DFT results

With r2SCAN+rVV10 shifted to the HSE06 gap, we obtain for monoclinic Ba2LaInTe4 (P2/m, monoclinic) a static refractive index n(0) of 2.78, an ε_∞ of 7.74, a 589 nm refractive index of 3.18, a long-wavelength birefringence of 0.187, a Δn at 589 nm of 0.217 and a direct optical absorption onset E_onset at 1 μm⁻¹ of 1.63 eV.

With r2SCAN shifted to the HSE06 gap, we obtain for triclinic BaCdAs2O7 (P-1, triclinic) a static refractive index n(0) of 1.79, an ε_∞ of 3.19, a 589 nm refractive index of 1.81, a long-wavelength birefringence of 0.016, a Δn at 589 nm of 0.017 and a V-number of 46.

Calculations on trigonal KRuTeO6 (P312, trigonal) with r2SCAN shifted to the HSE06 gap yield a static refractive index n(0) of 2.05, an ε_∞ of 4.19, a 589 nm refractive index of 2.19, a long-wavelength birefringence of 0.285, a Δn at 589 nm of 0.429 and a direct optical absorption onset E_onset at 1 μm⁻¹ of 2.43 eV.

Calculations on triclinic NaC3H2O3N3·H2O (P-1, triclinic) with r2SCAN+rVV10 shifted to the HSE06 gap yield a static refractive index n(0) of 1.66, an ε_∞ of 2.74, a 589 nm refractive index of 1.68, a long-wavelength birefringence of 0.366, a Δn at 589 nm of 0.394 and a V-number of 39.